DFT results

Crystal  Space group  System  Method  Result
Nb5N6  P63/mcm  (10-12) surface  r²SCAN  work function 3.35 eV
K3Sc3US8  R-3m  -  r2SCAN+rVV10  formation energy -1.99 eV per atom
Be2MgS3  Cc  -  HSE  calculated least direct gap 4.39 eV; calculated band gap with spin-orbit coupling 4.09 eV
ThKCs2At6  P4/mmm  -  r2SCAN+rVV10  electrons per atom (filled shells, Cs 5p) 6.0; band centre from the Fermi level (filled shells, Cs 5p) -11.35 eV; electrons per atom (filled shells, K 3p) 5.8; band centre from the Fermi level (filled shells, K 3p) -16.15 eV; electrons per atom (filled shells, Th 6d) 2.7; band centre from the Fermi level (filled shells, Th 6d) -3.93 eV